Computed values

We ran PET-MAD, harmonic, at constant volume, on a structure that the potential relaxed and DFT didn't on orthorhombic TiCa$_3$O$_5$ (space group Pnma, orthorhombic) and found that its harmonic heat capacity at 298 K by a learned potential is 178.2 J/(mol K). When tetragonal CoCa$_2$C (space group I$\bar{4}$2d, tetragonal) is calculated with r²SCAN, the energy above hull is 84 meV/atom, the cohesive energy is 4.16 eV/atom, the states at Fermi level is 0.12 per eV per atom, the unenhanced Sommerfeld coefficient is 1.16 mJ/(mol K²) and the density is 2.81 g/cm³. When orthorhombic FeAsO$_4$ (space group Imma, orthorhombic) is calculated with r2SCAN+U, the isochoric heat capacity (50 K) is 13.8 J/(mol K), the isochoric heat capacity (100 K) is 43.2 J/(mol K), the isochoric heat capacity (200 K) is 84.6 J/(mol K), the isochoric heat capacity (298 K) is 108.0 J/(mol K), the isochoric heat capacity (600 K) is 135.6 J/(mol K) and the isochoric heat capacity (1000 K) is 144.0 J/(mol K). In the lab, FeAsO4 (phase not stated) shows a heat capacity of 117.05 J/(mol K) (298 K). When Ni2Pt7 (space group Fmmm) is calculated with PBEsol+DMFT, the electronic heat capacity coefficient γ is 50.931 mJ/(mol K²). We ran PET-OMAD-S (machine-learned potential) on scheelite ZrGeO$_4$ and found that its mean linear thermal expansion coefficient at 300 K is 4.942 10⁻⁶/K, its mean Grüneisen parameter at 300 K is 1.101, its heat capacity at constant pressure at 300 K is 109.50 J/(mol K) and its entropy at 298.15 K is 97.14 J/(mol K). We ran r²SCAN on tetragonal Zn$_4$CuY$_5$ (space group P4/mmm, tetragonal) and found that its energy above hull is 6 meV/atom, its cohesive energy is 3.39 eV/atom, its states at Fermi level is 0.87 per eV per atom, its unenhanced Sommerfeld coefficient is 20.5 mJ/(mol K²) and its density is 5.74 g/cm³. When cubic Mg$_4$B$_6$O$_{12}$S (space group I$\bar{4}$3m, cubic) is calculated with first-order quasi-harmonic phonons in HSE06 (with r2SCAN's k-mesh correction), the mean linear thermal expansion at 300 K by HSE06 is 2.7 10⁻⁶/K, the mean linear thermal expansion from 300 to 1000 K by HSE06 is 4.8 10⁻⁶/K, the mean Grüneisen parameter at 300 K by HSE06 is 0.60, the thermal pressure coefficient at 300 K by HSE06 is 1.38 MPa/K, the Reuss bulk modulus at 300 K by HSE06 is 172.0 GPa and the heat capacity at constant pressure at 300 K by HSE06 is 317 J/(mol K). We ran r²SCAN on tetragonal Pd$_{15}$ScLa$_4$ (space group P4/mmm, tetragonal) and found that its energy above hull is 6 meV/atom, its cohesive energy is 4.89 eV/atom, its states at Fermi level is 0.25 per eV per atom, its unenhanced Sommerfeld coefficient is 11.8 mJ/(mol K²) and its density is 10.15 g/cm³.